Computed values

* a-Te₅₃Ge₂₆P₁₄Si₇: r2SCAN+rVV10 (remark: a learned potential made the glass; this method failed its lab check; its conductivities tend to be low) Allen–Feldman thermal conductivity κ_AF at 300 K 0.134 W/m·K, D_th at 300 K 0.107 mm²/s
* a-Se₇₉As₁₁Sb₁₀: r2SCAN+rVV10 (remark: a learned potential made the glass; this method failed its lab check; its conductivities tend to be low) Allen–Feldman thermal conductivity κ_AF at 300 K 0.135 W/m·K, D_th at 300 K 0.104 mm²/s
* a-S₅₀Sb₂₃Se₂₀Ge₇: r2SCAN+rVV10 (remark: a learned potential made the glass; this method failed its lab check; its conductivities tend to be low) Allen–Feldman thermal conductivity κ_AF at 300 K 0.154 W/m·K, D_th at 300 K 0.114 mm²/s
* a-TiO₂-Nb₂O₅-Bi₂O₃ (molar ratio 81.7:11.2:7.1): r2SCAN+rVV10 (remark: a learned potential made the glass; this method failed its lab check; its conductivities tend to be low) Allen–Feldman thermal conductivity κ_AF at 300 K 0.996 W/m·K, D_th at 300 K 0.398 mm²/s